First-principles data

crystal	symmetry	theory	result
Mg3Mn2ZnP4	P3m1	r2SCAN+rVV10	conventional cell volume 177.3 Å³; number of atoms in the cell 10
SnGe₃Si	Imm2	PET-OMAD-S (machine-learned potential)	conventional cell volume (20 atoms) 486.1 Å³
Ir₃La₂Si₂	Cmcm	PBE	conventional cell volume 568.1 Å³; number of formula units Z 4
InTa₄	I4/m	PET-MAD-S 1.6 (machine-learned potential)	conventional cell volume 186.4 Å³; number of formula units Z 2
Fr2RbBiH6	Fm-3m	PET-MAD-S 1.6 (machine-learned potential)	conventional cell volume (Z = 4) 969.0 Å³
GaInS₂	I4/mcm	optB86b-vdW	conventional cell volume (16 atoms) 368.0 Å³
KrF₂	Fm3̄m	rVV10	conventional cell volume (Z = 4) 223.1 Å³
Al₈YLa₃	P3m1	r2SCAN+SOC	conventional cell volume 263.3 Å³; number of atoms in the cell 12
BiFeO3	Pm-3m	MACE-MPA-0 (machine-learned potential)	conventional cell volume (Z = 1) 61.34 Å³
PtNiF₆	P312	PET-OMat-S (machine-learned potential)	conventional cell volume 97.72 Å³; number of formula units Z 1
SnCu₃	P6₃/mmc	MACE-MPA-0 (machine-learned potential)	conventional cell volume (8 atoms) 116.0 Å³
Sn₂Hf₃	P4/mbm	r2SCAN	conventional cell volume (10 atoms) 220.1 Å³